Simulation summary

[r2SCAN] PuZrB₄ in P6/mmm: electrons per atom (filled shells, Pu 6d) = 2.3, band centre from the Fermi level (filled shells, Pu 6d) = -3.52 eV, electrons per atom (filled shells, Pu 5f) = 5.1, band centre from the Fermi level (filled shells, Pu 5f) = -1.31 eV, electrons per atom (filled shells, Zr 4d) = 2.9, band centre from the Fermi level (filled shells, Zr 4d) = -3.08 eV
[LDA] Cu₂Zn₄AlSi in P6̄m2, lattice parameters set to Pt₂Zn₄AlSi values: density of states within about 0.2 eV of the Fermi level = 0.296 states/eV per atom
[r2SCAN] Li₃PaU₂Se₆ in C2/m: nearest neighbours (Li–Se) = 2.82 Å, nearest neighbours (Pa–Se) = 2.90 Å, nearest neighbours (U–Se) = 2.94 Å
[r2SCAN] NiPtZn₂ in P4/mmm: interband ε2 (3 eV) = 10, interband ε2 (5 eV) = 6.7
[HSE06] Zn₂SnGeAs₄(101) surface in I4̄, terminated by half a plane of Zn over As, from the bulk band edges: surface electron affinity = 4.32 eV
[r2SCAN] Mn₂Pd₈S in P4/mmm: resistivity times mean free path along worst axis = 18.6 ×10⁻¹⁶ Ω m², spin polarisation of current = 18 %
[r2SCAN] Hf₂S₃ in Cc: computed band gap with spin-orbit coupling = 0.00 eV
[r2SCAN] YPd₁₂Sn₃ in P4/mmm: unscreened plasma energy of free electrons = 2.41 eV, least unscreened plasma energy over polarisations = 1.91 eV, plasmonic quality −ε1/ε2 at 633 nm = 0.16, sunlight absorbed by an opaque piece = 38 %, daylight through a 10 nm film = 17 %, width of hyperbolic range = 0.00 eV
[HSE06] wolframite indium niobate, strained +1.5% in shear between [100] and [010]: lowest optical phonon at the zone centre (negative if imaginary) = 118.5 cm⁻¹
[r2SCAN] LaPt₄Ge₁₂ in Im3̄: plasma frequency = 3.57 eV, rms Fermi velocity = 3.80 ×10⁵ m/s, resistivity times mean free path = 17.3 ×10⁻¹⁶ Ω m²
[HSE06] amorphous Al2SiO5, Cr on Al's site (remark: this method missed its lab check; a learned potential made the glass; HSE06 spreads holes too much in silica; often inside a band): standard deviation over sites of the vertical level above valence band (charge 0 to +1) = 0.37 eV
[r²SCAN+SOC] RbMo₃Se₃ in P6₃/m (remark: The undoped crystal's own electrons and holes change the coefficient by 10 μV/K or more up to 10²⁰ per cm³ at 300 K, up to 10²⁰ at 600 K and up to 10²⁰ at 900 K, and the second set's often at heavier doping and lower temperature too. Those values, of which some even have their sign reversed, hang on the gap, and on giving electrons and holes the same relaxation time. r2SCAN can close a real gap. HSE06 gives these bands no gap): undoped Seebeck coefficient (300 K) = -1 μV/K, undoped Seebeck coefficient (600 K) = -2 μV/K, undoped Seebeck coefficient (900 K) = -7 μV/K
[r²SCAN+rVV10 shifted to the HSE06 gap] K₂BaBiH in P4/mmm: refractive index at long wavelengths = 2.74, electronic permittivity = 7.52, refractive index at 589 nm = 3.17, birefringence at long wavelengths = 0.401, birefringence at 589 nm = 0.382, onset of direct absorption at 1 per μm = 1.16 eV
[r²SCAN+rVV10 with HSE06 band edges] hexagonal MoS₂ (0001)/AgAlS₂ (101) heterostructure: valence offset (film less substrate) = 0.474 eV, conduction offset (film less substrate) = -1.27 eV
[r2SCAN] BaAgGa11 in C2/m: unscreened plasma energy of free electrons = 5.93 eV, least unscreened plasma energy over polarisations = 5.17 eV, lowest plasmon = 12.56 eV, plasmonic quality −ε1/ε2 at 633 nm = 0.97, sunlight absorbed by an opaque piece = 19 %, daylight through a 10 nm film = 10 %
[r²SCAN+rVV10] C₉H₉ClO₃ in P2₁: elastic constant (C44) = 4.1 GPa, elastic constant (C55) = 10.1 GPa, elastic constant (C66) = 4.3 GPa, elastic constant (C15) = 1.4 GPa, elastic constant (C25) = -3.3 GPa, elastic constant (C35) = 2.7 GPa
[r2SCAN] WPd₆Pt₂ in C2/m: nearest neighbours (Pd–Pt) = 2.69 Å, nearest neighbours (W–Pd) = 2.72 Å, nearest neighbours (W–Pt) = 2.72 Å, nearest neighbours (Pd–Pd) = 2.73 Å
[DD-PBE0] YAP (yttrium orthoaluminate), Ir atom occupying an Al lattice site, 1/8 substitution: computed widest gap near the Fermi level = 5.923 eV, computed gap between filled and empty levels = 5.923 eV
[r2SCAN] ZrRh4Ga3 in R-3m: nearest neighbours (Rh–Ga) = 2.50 Å, nearest neighbours (Zr–Rh) = 2.72 Å
[HSE06+D3(BJ)] BiSb3S4Se2 in Cm: formation energy = -0.35 eV/atom
[r2SCAN] TbFeSi₂ in Cmcm: mean energy of a set of vacancies = 1.08 eV
[r2SCAN] Zn₂Ru₂O₅ in Pca2₁: net magnetic moment = 0.00 μB/atom
[r2SCAN] V₂Ru₅P in Pbam: volume = 13.0 Å³/atom
[r²SCAN+rVV10] C2H8NO5P in P21/c: field gradient Vzz (P) = 3.58 ×10²¹ V/m², field gradient's asymmetry (P) = 0.50, field gradient Vzz (N) = 0.46 ×10²¹ V/m², field gradient's asymmetry (N) = 0.40, quadrupole coupling size (N) = 0.227 MHz, highest NQR line (N) = 0.193 MHz
[r2SCAN] YPdAg₂ in Cmcm: field gradient Vzz (Ag) = 2.14 ×10²¹ V/m², field gradient's asymmetry (Ag) = 0.85
[r2SCAN] ScIn4N5 in R3m: density = 6.43 g/cm³, energy above competing phases = 100 meV/atom, cohesive energy = 4.17 eV/atom
[HSE06] ScSi/Si interface with ScSi(010) ∥ Si(001) (remark: an idealized interface; the same calculation in r2SCAN failed its lab check): electron barrier = -0.01 eV, hole barrier = 1.16 eV
[SevenNet-l3i5 (machine-learned potential)] SrAgLiSi₂ in I4̄m2 (remark: without LO-TO splitting): highest zone-center phonon frequency = 457 cm-1
[r2SCAN] Zr₄GeC₂Sb in P6̄m2: unscreened plasma energy of free electrons = 4.51 eV, least unscreened plasma energy over polarisations = 2.90 eV, lowest plasmon = 18.33 eV, plasmonic quality −ε1/ε2 at 633 nm = 0.02, sunlight absorbed by an opaque piece = 44 %, daylight through a 10 nm film = 29 %
[r²SCAN+rVV10 and r²SCAN] CuInTeS in Cc (remark: signs depend on the cell's orientation): piezoelectric stress coefficient (e31) = 0.15 C/m², piezoelectric stress coefficient (e32) = -0.16 C/m², piezoelectric stress coefficient (e33) = 0.01 C/m², piezoelectric stress coefficient (e35) = -0.01 C/m²
[r2SCAN] SrAu₂Al(100) surface in Pnma, terminated by Au over SrAu: surface energy = 1.00 J/m2
[r²SCAN+rVV10] Cu₂ZnSiTe₂S₂ in C2 (remark: with spin-orbit coupling): energy above competing phases = 51 meV/atom